Computed values

Cl34 La12 O1 [#6] by r2SCAN -> cell volume V (Z = 1) 1280 Å³
K2WCl6 [Fm-3m] by PET-OMAD-S (machine-learned potential) -> cell volume V (Z = 4) 905.3 Å³
Te4 V1 W1 [#8] by rVV10 -> cell volume V (12 atoms) 311.5 Å³, volume per atom 25.96 Å³
Ni1 O2 [#186] by optPBE-vdW -> cell volume V 61.59 Å³, number of atoms in the cell 6